Simulation summary

At the r2SCAN + SOC level, valence-band holes in klockmannite copper(II) selenide [P6$_{3}$/mmc] (remark: The undoped crystal's own electrons and holes change the coefficient by 10 μV/K or more up to 10²¹ per cm³ at 300 K, up to 10²¹ at 600 K and up to 10²¹ at 900 K, and the second set's often at heavier doping and lower temperature too. Those values hang on the overlap, and on giving electrons and holes the same relaxation time. r2SCAN can close a real gap) shows a Seebeck coefficient at 300 K (doping 1e+18 per cm³) of 8 μV/K, a Seebeck coefficient at 300 K (doping 1e+19 per cm³) of 8 μV/K, a Seebeck coefficient at 300 K (doping 1e+20 per cm³) of 8 μV/K and a Seebeck coefficient at 300 K (doping 1e+21 per cm³) of 7 μV/K. At the r2SCAN level, La(SeO$_{3}$)F [P2$_{1}$/c] shows a mean Bader basin volume (La) of 17.5 Å³, a mean Bader basin volume (Se) of 17.1 Å³, a mean Bader basin volume (O) of 14.6 Å³ and a mean Bader basin volume (F) of 12.3 Å³. According to r2SCAN+U, Li$_{4}$CoF$_{6}$ [Cmcm] has a site moments (Co) of 2.64 μB. At the PBEsol level, Co2Sn3Pb [Fmm2] (remark: without LO-TO splitting) shows a highest zone-center phonon of 212 cm-1. According to MACE-MPA-0 (machine-learned potential), Mn2Co3Al [Cmmm] (+0.75% biaxial strain in the (100) plane) has a lowest optical phonon at the zone centre (negative if imaginary) of 129.9 cm⁻¹. At the HSE06 level, TlAc3O6 [Cmc21] shows a volume of 18.2 Å³/atom. According to AMSET without the carriers' screening of phonons (r2SCAN's bands fitted to HSE06's, with spin-orbit coupling), ordered In$_{0.5}$Al$_{0.5}$Sb [I$\bar{4}$2d] (temperature: 600, bands: hse06, carriers: holes, doping: 19) has a Seebeck coefficient with 10¹⁹ holes per cm³ at 600 K by AMSET of 331 μV/K, a peak power factor with holes at 600 K by AMSET of 30.6 μW/(cm K²), a peak power factor with holes at 600 K by AMSET along the best axis of 31.1 μW/(cm K²), a ratio of the best axis's peak power factor with holes at 600 K by AMSET to the worst axis's at that doping of 1.0 and a peak figure of merit with holes at 600 K for an assumed lattice of 1.02. According to r2SCAN+U, Bi$_{2}$FeTiO$_{6}$ [P1] has an electron density of states mass of 1.0 m_e, an effective density of conduction states at 300 K of 2.5e+19 per cm³, a distance to the next conduction band of its spin of 0.09 eV, a hole mass of 11 m_e, a hole density of states mass of 9.5 m_e and an effective density of valence states at 300 K of 7.4e+20 per cm³. At the r2SCAN+U level, LiNiNbO$_{4}$ [P4$_{3}$22] shows a density of 4.87 g/cm³ and an energy above competing phases of 45 meV/atom. At the r2SCAN+rVV10 with HSE06 band edges level, GeS (100) grown on NbRuSb (110) shows a valence offset (film less substrate) of -0.55 eV and a conduction offset (film less substrate) of 0.15 eV. At the r2SCAN shifted to the HSE06 gap level, Li$_{3}$InF$_{6}$ [P2$_{1}$/c] shows a refractive index at long wavelengths of 1.44, an electronic permittivity of 2.07, a refractive index at 589 nm of 1.45, a birefringence at long wavelengths of 0.007, a birefringence at 589 nm of 0.007 and a Abbe number of 91. According to r2SCAN, SrPt$_{2}$Au$_{3}$ [P6/mmm] has a mean interband ε2 from 800 to 2500 nm of 27. According to G0W0 from r2SCAN, lead pyrophosphate [P$\bar{1}$] (start: r²SCAN) has a least direct gap by G0W0 from r2SCAN of 6.08 eV and an excess of the least direct gap over the band gap by G0W0 from r2SCAN of 0.10 eV. According to r2SCAN, Na$_{3}$WO$_{4}$Cl [P4/nmm] has a distance to the next valence band of 0.00 eV. At the r2SCAN level, MgAl2O4 [Cmcm] (+2.25% uniaxial strain along [100], other dimensions held) shows a calculated smallest direct gap of 6.015 eV. According to r2SCAN with HSE06 band edges, a manganese-for-scandium substitution in cubic scandium oxide (site 24d at 0.29 0 0.25) has a transition level above valence band (+2/+1) of 0.52 eV, a transition level below conduction band (+2/+1) of 5.18 eV, a transition level above valence band (+1/0) of 2.28 eV, a transition level below conduction band (+1/0) of 3.41 eV, a transition level above valence band (0/-1) of 3.29 eV and a transition level below conduction band (0/-1) of 2.41 eV. According to r2SCAN shifted to the HSE06 gap, Ca3BiO3Cl3 [Pnma] has a refractive index at long wavelengths of 1.86, an electronic permittivity of 3.48, a refractive index at 589 nm of 1.90, a birefringence at long wavelengths of 0.023, a birefringence at 589 nm of 0.025 and a Abbe number of 34. According to r2SCAN, Ba$_{2}$CaBi$_{2}$ [Cmc2$_{1}$] has a powder d of 20.8 pm/V, a largest d with pump and harmonic polarised alike of 34.2 pm/V and a Miller ratio of 0.050 pm/V. According to PBEsol, the (2 0 1) face of Hf$_{2}$Zr$_{2}$N$_{3}$ [C2/m] has a surface energy of 2.06 J/m2. According to r2SCAN+rVV10, diamond cubic silicon has a shear modulus of 68 GPa and a Young's modulus of 166 GPa. As measured, it has a shear modulus of 66.6 GPa (isotropic aggregate from single-crystal data) and a Young's modulus of 169 GPa (along cantilever length). According to LDA, NdFeGe$_{2}$ [P2$_{1}$/m] has a density of 8.14 g/cm³, an energy above competing phases of -16 meV/atom and a states at Fermi level of 0.39 per eV per atom. According to r2SCAN+rVV10, the single-layer HfSe$_{2}$/RuO$_{2}$ (110) interface has a unrelaxed work of separation of 0.341 J/m², a spacing of 2.36 Å, a work function of the contact of 5.46 eV and a change of vacuum level on adding the sheet of 0.0371 eV. At the r2SCAN level, RaPtTeO$_{6}$ [P312] shows an electron density of states mass of 3.1 m_e, an effective density of conduction states at 300 K of 1.3e+20 per cm³, a distance to the next conduction band of 0.59 eV, a hole mass of 7.5 m_e, a hole density of states mass of 12 m_e and an effective density of valence states at 300 K of 1.1e+21 per cm³. At the r2SCAN level, Co$_{10}$SnB$_{3}$ [Fm$\bar{3}$m] shows a density of 8.59 g/cm³.